Calculated properties

1. orthorhombic NbAu5 [Cmmm]: DFT (PBEsol) volume of the conventional unit cell 205.7 Å³, number of atoms in the cell 12